DFT-r2SCAN run on CsPm(SeO₄)₂ (space group P3̄) finished: mean Bader charge on cesium atoms = 0.92 e, mean Bader charge on promethium atoms = 2.37 e, mean Bader charge on selenium atoms = 3.02 e, mean Bader charge on oxygen atoms = -1.17 e
r2SCAN+U run on Ca₂CrNbO₆ (space group P2₁/c) finished: mean Bader charge on calcium atoms = 1.60 e, mean Bader charge on chromium atoms = 1.90 e, mean Bader charge on niobium atoms = 2.83 e, mean Bader charge on oxygen atoms = -1.32 e
DFT-r2SCAN run on LaPt₂Al (space group P6₃/mmc) finished: mean Bader charge on lanthanum atoms = 1.65 e, mean Bader charge on platinum atoms = -1.76 e, mean Bader charge on aluminum atoms = 1.87 e
r2SCAN+U run on Rb₃U₂O₇ (space group Cmcm) finished: mean Bader charge on rubidium atoms = 0.85 e, mean Bader charge on uranium atoms = 2.90 e, mean Bader charge on oxygen atoms = -1.19 e
DFT-r2SCAN run on PtAu2In6 (space group Immm) finished: mean Bader charge on platinum atoms = -1.34 e, mean Bader charge on gold atoms = -1.15 e, mean Bader charge on indium atoms = 0.61 e
r2SCAN+rVV10 run on TlPbBr3 (space group R3c) finished: mean Bader charge on thallium atoms = 0.71 e, mean Bader charge on lead atoms = 1.21 e, mean Bader charge on bromine atoms = -0.64 e
DFT-r2SCAN run on La₂Rh₄AsP₃ (space group P4̄m2) finished: mean Bader charge on lanthanum atoms = 1.59 e, mean Bader charge on rhodium atoms = -0.39 e, mean Bader charge on arsenic atoms = -0.16 e, mean Bader charge on phosphorus atoms = -0.48 e
r2SCAN+rVV10 run on C₁₀H₁₀N₄O₈U (space group P1̄) finished: mean Bader charge on uranium atoms = 3.07 e, mean Bader charge on carbon atoms = 0.80 e, mean Bader charge on oxygen atoms = -1.16 e, mean Bader charge on nitrogen atoms = -1.29 e, mean Bader charge on hydrogen atoms = 0.34 e